First-principles data

V4C2PS [P-6m2, #187]
functional: r2SCAN
volume of the unit cell: 88.91 Å³
number of formula units Z: 1

Hf3Zr3GaBi2 [P-62m, #189]
functional: PET-MAD-S 1.6 (machine-learned potential)
volume of the unit cell (9 atoms): 202.5 Å³
volume per atom: 22.50 Å³

Sn2S2TeSe [Pmc21]
functional: rev-vdW-DF2
volume of the unit cell (12 atoms): 316.4 Å³

NbCo3P2 [Pmmn, #59]
functional: PBEsol
volume of the unit cell (Z = 6): 414.0 Å³

In4Sb3As [P-43m, #215]
functional: PBE+D3(BJ)
volume of the unit cell: 269.1 Å³
number of formula units Z: 1

MgAu2ZnAl [P3m1, #156]
functional: PBEsol
volume of the unit cell: 88.95 Å³
number of formula units Z: 1

Pb2STe [Pm, #6]
functional: PET-OMAD-S (machine-learned potential)
volume of the unit cell: 124.0 Å³
number of atoms in the cell: 4

Li2HAsS4 [P1]
functional: MACE-MPA-0 (machine-learned potential)
volume of the unit cell (8 atoms): 166.1 Å³